Computed values

## Ga₇Al₄As₁₁ (P3m1)
AMSET (on r2SCAN's bands) results
electron mobility μ_n in the solar cell: 3192.8 cm² V⁻¹ s⁻¹
hole mobility in the cell: 225.1 cm² V⁻¹ s⁻¹